DFT results

Formula & Symmetry & Functional & Remark & Net moment [μB/formula unit] \\
\hline
Al₂S₄Sr & I4̄2d, no. 122 & r2SCAN & - & 0.00 \\
Au₃BiIn & Pm, no. 6 & r2SCAN+rVV10 & - & 0.00 \\
Ir₄Li₃Pd₂Tc₃ & P6̄m2, no. 187 & r2SCAN & - & 0.00 \\
CoRu2Ga3Ge2 & P-1 & PBE & - & 0.00 \\
LuCo2Si2 & I4/mmm & PBE & - & 0.00 \\
Mn₇Ni & Im3̄m, no. 229 & TASK & another spin order may be lower & 24.07 \\
Bi₇Mo₇O₃₀ & R3, no. 146 & r2SCAN+U & the magnetic order is undecided & 3.00 \\
GeHgMn₂O₆ & R3, no. 146 & M06-SX & another spin order may be lower & 2.0 \\
L10 CdPd & - & r2SCAN & - & 0.00 \\
ZrTi2N3I3 & Pmmn & r2SCAN+rVV10 & - & 0.00 \\
Bi₂CeLi₂Na & P3̄m1, no. 164 & r2SCAN+rVV10 & - & 0.00 \\
CdNTi₂ & P6₃/mmc, no. 194 & r2SCAN & - & 0.00 \\
B20 RuSi & - & r2SCAN & - & 0.00 \\
OsSi & Pm3̄m, no. 221 & PBE & - & 0.00 \\
BaCu₂Ge₂O₇ & Pnma, no. 62 & r2SCAN & - & 0.00 \\
CoFeSiW & F4̄3m, no. 216 & r2SCAN & another spin order may be lower & 2.81 \\
Fe₆Ge₄Sc & R3̄m, no. 166 & vdW-DF2 & not the ground state & 10.88 \\
GaLa₄Sn₃ & Pmm2, no. 25 & r2SCAN & - & 0.00 \\
AlBCu₂Li₄S₁₀Sn₂ & P222₁, no. 17 & HSE06 & - & 0.00 \\
Cu₂Ni₂SnZn₃ & R3̄m, no. 166 & HSE06 & - & 0.00 \\
Hf₂LuRh₂Sb₃ & Imm2, no. 44 & r2SCAN & - & 0.00 \\
CoF₄Se₂Y₂ & P2/m, no. 10 & r2SCAN+rVV10 & - & 0.00 \\
Fe₃Ge₂Zr & P6/mmm, no. 191 & r2SCAN & - & 0.00 \\
CoGd₂O₅Ra & Immm, no. 71 & r2SCAN+U & - & 0.00 \\
Sc5Se2 & C2/c & r2SCAN & - & 0.00 \\
L21 Fe₂MnSi & - & BEEF-vdW & in its own antiferromagnetic order & 0.00 \\
As₂CoHf₂Rh & R3m, no. 160 & r2SCAN & - & 0.00 \\
Br₃CrHg & R3̄, no. 148 & r2SCAN+U+rVV10 & - & 3.0 \\
DyPtBi & F-43m & r2SCAN & other calculations of this phase find no net moment & 4.89 \\
Fe2Ni & P-3m1 & PW91 & - & 5.93 \\
CoGaNi₂ & P4/mmm, no. 123 & PBEsol & - & 1.84 \\
C₂SiZr₄ & Cmcm, no. 63 & r2SCAN & - & 0.00 \\